Calculated properties

Crystal  Symmetry  Method  Remark  Magnetic moment [μB per formula unit]
rhombohedral K3Bi2InS6  R-3m, No. 166  r²SCAN+rVV10  -  0.00
triclinic NaSi6N4  P1, No. 1  DFT (r2SCAN)  -  0.00
rhombohedral RuCl2F6  R-3, No. 148  DFT (LDA)  another spin order may be lower  2.00
rhombohedral SrGaH5  R32, No. 155  DFT (r2SCAN)  -  0.00
orthorhombic Ag2MnO3  Cmc2_1, No. 36  DFT (r2SCAN)  another spin order may be lower  3.0
monoclinic CsRbNbI6  C2, No. 5  r²SCAN+rVV10  -  1.00
tetragonal NaFeO2  P4_12_12, No. 92  hybrid DFT (HSE06)  -  0.00
rhombohedral Al8C3N4  R-3m, No. 166  r²SCAN+rVV10  -  0.00
tetragonal BaSnF4  P4/nmm, No. 129  hybrid DFT (HSE06)  -  0.00
tetragonal Sc5Co4Pb  P4/mmm, No. 123  LDA (VWN)  -  0.00
tetragonal MnSb2O6  P4_2/mnm, No. 136  PBE+U  -  0.00
rhombohedral MgLu2RhO6  R-3, No. 148  DFT-PBEsol  another spin order may be lower  0.73